First-principles data

Within r²SCAN, Ru3PtAl4 (space group Pmmm) is found to have a mean Bader basin volume V_Bader of Ru of 21.8 Å^3, a mean Bader basin volume V_Bader of Pt of 22.7 Å^3 and a mean Bader basin volume V_Bader of Al of 4.9 Å^3. Within r²SCAN, SrTi(AsO4)2 (space group C2/m) is found to have a mean Bader basin volume V_Bader of Sr of 17.9 Å^3, a mean Bader basin volume V_Bader of Ti of 6.8 Å^3, a mean Bader basin volume V_Bader of As of 7.8 Å^3 and a mean Bader basin volume V_Bader of O of 15.6 Å^3.